r²SCAN+SOC gives CaCoZnGa2 (No. 123) an orbital moments (spins along c, Co) of 0.038 μB and an orbital moments (spins along a, Co) of 0.034 μB.
r²SCAN+SOC gives CaFe4Si6 (No. 121) an orbital moments (spins along a, Fe) of 0.029 μB and an orbital moments (spins along c, Fe) of 0.018 μB.
r²SCAN+SOC predicts that FeCo4Al (No. 12) has an orbital moments (spins along b, Al) of -0.003 μB.